First-principles data

MACE-MPA-0 (machine-learned potential) run on rhombohedral CoMn2SnO6 (space group No. 146) finished: volume of the conventional unit cell (hexagonal axes) = 331.7 Å³, number of formula units Z = 3, volume per atom = 11.06 Å³
DFT-r2SCAN run on hcp Y finished: volume of the conventional unit cell = 67.00 Å³, number of atoms in the cell = 2
DFT-r2SCAN run on triclinic Ag5Au4Sn (space group No. 2) finished: volume of the conventional unit cell = 179.3 Å³, number of formula units Z = 1, volume per atom = 17.93 Å³
r2SCAN+U run on triclinic Li2Cu5Si4O14 (space group No. 2) finished: volume of the conventional unit cell (Z = 1) = 270.2 Å³
r2SCAN+U run on orthorhombic Ba2CuF6 (space group No. 64) finished: volume of the conventional unit cell (Z = 4) = 544.7 Å³, volume per atom = 15.13 Å³
DFT-r2SCAN run on tetragonal Y2VPd9 (space group No. 123) finished: volume of the conventional unit cell (Z = 1) = 195.2 Å³
PET-MAD-S 1.6 (machine-learned potential) run on tetragonal Ca2SrHf2O7 (space group No. 139) finished: volume of the conventional unit cell = 336.9 Å³, number of atoms in the cell = 24
DFT-PBE run on cubic CuO (space group No. 225) finished: volume of the conventional unit cell = 76.55 Å³, number of atoms in the cell = 8
DFT-PBEsol run on monoclinic In7GaPSb7 (space group No. 8) finished: volume of the conventional unit cell = 1040 Å³, number of atoms in the cell = 32
PET-OMAD-S (machine-learned potential) run on orthorhombic Ti3S (space group No. 63) finished: volume of the conventional unit cell = 234.3 Å³, number of atoms in the cell = 16
DFT-PBEsol run on tetragonal CaGe3 (space group No. 139) finished: volume of the conventional unit cell = 642.5 Å³, number of atoms in the cell = 32
PET-OMat-S (machine-learned potential) run on trigonal TaMnAl10 (space group No. 149) finished: volume of the conventional unit cell (12 atoms) = 184.5 Å³
SevenNet-l3i5 (machine-learned potential) run on orthorhombic LiBaSrCuO4 (space group No. 47) finished: volume of the conventional unit cell (Z = 1) = 117.8 Å³, volume per atom = 14.72 Å³
DFT (LDA) run on orthorhombic Al5N2As3 (space group No. 44) finished: volume of the conventional unit cell (Z = 2) = 327.4 Å³
SevenNet-0 (machine-learned potential) run on V4Ru4Zn3Cu (space group I4mm) finished: volume of the conventional unit cell (Z = 2) = 316.7 Å³
DFT-PBE run on orthorhombic ZrTa3Si2Ge2 (space group No. 69) finished: volume of the conventional unit cell = 543.3 Å³, number of formula units Z = 4, volume per atom = 16.98 Å³
OFR2 run on CoGaGe (space group F-43m) finished: volume of the conventional unit cell (Z = 4) = 172.2 Å³
DFT-r2SCAN run on monoclinic Na2BeB2O5 (space group No. 15) finished: volume of the conventional unit cell (40 atoms) = 410.8 Å³, volume per atom = 10.27 Å³
BEEF-vdW run on YGG (Y3Ga5O12) finished: volume of the conventional unit cell = 1934 Å³, number of atoms in the cell = 160
DFT-r2SCAN run on NiGe2 (space group Cmcm) finished: volume of the conventional unit cell (Z = 4) = 214.8 Å³
DFT-r2SCAN run on cubic KRaEuWO6 (space group No. 216) finished: volume of the conventional unit cell (40 atoms) = 607.2 Å³
DFT-PBEsol run on cubic IrAu (space group No. 221) finished: volume of the conventional unit cell = 31.34 Å³, number of formula units Z = 1
DFT-r2SCAN run on cubic RbSnI3 finished: volume of the conventional unit cell (5 atoms) = 241.2 Å³
DFT-PBEsol run on orthorhombic InCdBi (space group No. 62) finished: volume of the conventional unit cell (Z = 4) = 317.4 Å³, volume per atom = 26.45 Å³